Cs₃(HSeO₄)(SeO₄) in P2₁/m
functional: r2SCAN meta-GGA
vibrational entropy (50 K): 81 J/(mol K)
vibrational entropy (100 K): 179 J/(mol K)
vibrational entropy (200 K): 312 J/(mol K)
vibrational entropy (298 K): 409 J/(mol K)
vibrational entropy (600 K): 608 J/(mol K)
vibrational entropy (1000 K): 771 J/(mol K)

PuPO₄ in P2₁/c
functional: r2SCAN meta-GGA
vibrational entropy (50 K): 10.2 J/(mol K)
vibrational entropy (100 K): 33.6 J/(mol K)
vibrational entropy (200 K): 78.6 J/(mol K)
vibrational entropy (298 K): 114.6 J/(mol K)
vibrational entropy (600 K): 196.8 J/(mol K)
vibrational entropy (1000 K): 267.0 J/(mol K)

BiInIrO₆ in P3̄1c
functional: r2SCAN meta-GGA
vibrational entropy (50 K): 25.2 J/(mol K)
vibrational entropy (100 K): 67.5 J/(mol K)
vibrational entropy (200 K): 145.8 J/(mol K)
vibrational entropy (298 K): 210.6 J/(mol K)
vibrational entropy (600 K): 348.3 J/(mol K)
vibrational entropy (1000 K): 458.1 J/(mol K)

InAlO₃ in R3̄
functional: r2SCAN meta-GGA
vibrational entropy (50 K): 3.5 J/(mol K)
vibrational entropy (100 K): 15.0 J/(mol K)
vibrational entropy (200 K): 47.0 J/(mol K)
vibrational entropy (298 K): 78.5 J/(mol K)
vibrational entropy (600 K): 151.0 J/(mol K)
vibrational entropy (1000 K): 211.5 J/(mol K)

Ba₃Sc₂O₅Se in P4/mmm
functional: r2SCAN meta-GGA
vibrational entropy (50 K): 33 J/(mol K)
vibrational entropy (100 K): 101 J/(mol K)
vibrational entropy (200 K): 219 J/(mol K)
vibrational entropy (298 K): 308 J/(mol K)
vibrational entropy (600 K): 484 J/(mol K)
vibrational entropy (1000 K): 620 J/(mol K)

Ga₂S₃ in Cmc2₁
functional: r2SCAN+rVV10
vibrational entropy (50 K): 14.0 J/(mol K)
vibrational entropy (100 K): 43.5 J/(mol K)
vibrational entropy (200 K): 100.0 J/(mol K)
vibrational entropy (298 K): 142.0 J/(mol K)
vibrational entropy (600 K): 224.0 J/(mol K)
vibrational entropy (1000 K): 287.0 J/(mol K)
observed: Ga2S3 (Cc): standard entropy 33.4 cal/(mol K) (298 K)

Hf₃Zn₃N in Fd3̄m
functional: r2SCAN meta-GGA
vibrational entropy (50 K): 21.0 J/(mol K)
vibrational entropy (100 K): 77.0 J/(mol K)
vibrational entropy (200 K): 165.9 J/(mol K)
vibrational entropy (298 K): 226.8 J/(mol K)
vibrational entropy (600 K): 343.0 J/(mol K)
vibrational entropy (1000 K): 430.5 J/(mol K)

Mg4CdS5 in I-4m2
functional: r2SCAN meta-GGA
vibrational entropy (50 K): 29 J/(mol K)
vibrational entropy (100 K): 84 J/(mol K)
vibrational entropy (200 K): 192 J/(mol K)
vibrational entropy (298 K): 275 J/(mol K)
vibrational entropy (600 K): 438 J/(mol K)
vibrational entropy (1000 K): 563 J/(mol K)

CuAu-I ordered InGaAs₂ in P4̄m2
functional: r2SCAN+rVV10
vibrational entropy (50 K): 19.2 J/(mol K)
vibrational entropy (100 K): 52.0 J/(mol K)
vibrational entropy (200 K): 105.2 J/(mol K)
vibrational entropy (298 K): 141.6 J/(mol K)
vibrational entropy (600 K): 209.2 J/(mol K)
vibrational entropy (1000 K): 259.6 J/(mol K)

Janus SnSeS
functional: r2SCAN+rVV10
vibrational entropy (50 K): 12.3 J/(mol K)
vibrational entropy (100 K): 35.1 J/(mol K)
vibrational entropy (200 K): 74.1 J/(mol K)
vibrational entropy (298 K): 101.1 J/(mol K)
vibrational entropy (600 K): 151.5 J/(mol K)
vibrational entropy (1000 K): 189.3 J/(mol K)

CoGeTe3 in R-3
functional: r2SCAN+rVV10
vibrational entropy (50 K): 25.5 J/(mol K)
vibrational entropy (100 K): 70.5 J/(mol K)
vibrational entropy (200 K): 140.0 J/(mol K)
vibrational entropy (298 K): 186.0 J/(mol K)
vibrational entropy (600 K): 270.5 J/(mol K)
vibrational entropy (1000 K): 334.0 J/(mol K)

BaPtSbO₆ in P312
functional: r2SCAN meta-GGA
vibrational entropy (50 K): 21.6 J/(mol K)
vibrational entropy (100 K): 62.1 J/(mol K)
vibrational entropy (200 K): 136.8 J/(mol K)
vibrational entropy (298 K): 198.9 J/(mol K)
vibrational entropy (600 K): 333.9 J/(mol K)
vibrational entropy (1000 K): 443.7 J/(mol K)